Simulation summary

Cs2BaSrF6 in P21/c by r²SCAN => field gradient Vzz (Cs) -4.35 ×10²¹ V/m², field gradient's asymmetry (Cs) 0.22, quadrupole coupling size (Cs) 0.361 MHz, highest NQR line (Cs) 0.077 MHz, field gradient Vzz (Ba) 2.25 ×10²¹ V/m², field gradient's asymmetry (Ba) 0.24
Mg2HfRh4Ga in #123 by r²SCAN => electrons per atom (filled shells, Ga 4p) 2.5, band centre from the Fermi level (filled shells, Ga 4p) -3.50 eV